{"compound": "Na2Fe(AsO4)(CO3)", "space_group": "#11", "method": "r²SCAN+U", "me* along a [mₑ]": 5.9}
{"compound": "FrGaS2", "space_group": "#15", "method": "r²SCAN+rVV10", "me* at 3° from the ab-plane normal [mₑ]": 0.26, "effective mass mn* for electrons 3° away from the a axis [mₑ]": 0.32, "b-axis electron effective mass [mₑ]": 0.38}
{"compound": "Cs3Pb2I2Cl5", "space_group": "#139", "method": "r²SCAN+rVV10", "electron effective mass in the ab plane [mₑ]": 0.29, "c-axis electron effective mass [mₑ]": 3.7}
{"compound": "TlFe(CO3)2", "space_group": "#148", "method": "r²SCAN+U", "electron effective mass in the ab plane [mₑ]": 5.4}
{"compound": "Na2LaAcTe4", "space_group": "#10", "method": "r²SCAN+rVV10", "conduction-band effective mass at 14° from [10−1] [mₑ]": 0.48, "b-axis electron effective mass [mₑ]": 0.55, "conduction-band effective mass at 15° from [101] [mₑ]": 0.60}
{"compound": "MnSnOCl2", "space_group": "#63", "method": "r²SCAN+U+rVV10", "me* along a [mₑ]": 0.40, "c-axis electron effective mass [mₑ]": 0.92, "b-axis electron effective mass [mₑ]": 2.3}
{"compound": "Ca3VCl8", "space_group": "#166", "method": "r²SCAN+U+rVV10", "electron effective mass in the ab plane [mₑ]": 2.0, "c-axis electron effective mass [mₑ]": 3.0}
{"compound": "CaCu2O4", "space_group": "#88", "method": "DFT-r2SCAN", "electron effective mass in the ab plane [mₑ]": 2.1, "c-axis electron effective mass [mₑ]": 5.2}
{"compound": "PbPaCl6", "space_group": "#163", "method": "r²SCAN+rVV10", "electron effective mass in the ab plane [mₑ]": 5.0, "c-axis electron effective mass [mₑ]": 4.9}
{"compound": "RaOsF6", "space_group": "#166", "method": "DFT-r2SCAN", "electron effective mass in the ab plane [mₑ]": 32, "c-axis electron effective mass [mₑ]": 13}
{"compound": "C14H16N2OS", "space_group": "#4", "method": "r²SCAN+rVV10", "b-axis electron effective mass [mₑ]": 8.2}
{"compound": "C13H9NO4", "space_group": "#2", "method": "r²SCAN+rVV10", "conduction-band effective mass at 26° from [101] [mₑ]": 17, "conduction-band effective mass at 11° from [11−1] [mₑ]": 26}
{"compound": "K2Pb2TeS2", "space_group": "#12", "method": "r²SCAN+rVV10", "electron effective mass in a direction tilted 14 degrees from the c axis [mₑ]": 0.29, "CB effective mass me* at 14° from the a* direction [mₑ]": 0.68, "b-axis electron effective mass [mₑ]": 1.1}
{"compound": "chromium niobate (CrNbO4)", "space_group": "#109", "method": "r²SCAN+U", "electron effective mass in the ab plane [mₑ]": 2.8, "c-axis electron effective mass [mₑ]": 2.5}
{"compound": "strontium metasilicate (SrSiO3)", "space_group": "#33", "method": "DFT-r2SCAN", "me* along a [mₑ]": 0.51, "c-axis electron effective mass [mₑ]": 0.52, "b-axis electron effective mass [mₑ]": 0.53}
{"compound": "FrPbCl3", "space_group": "#127", "method": "r²SCAN+rVV10", "electron effective mass in the ab plane [mₑ]": 1.0, "c-axis electron effective mass [mₑ]": 0.13}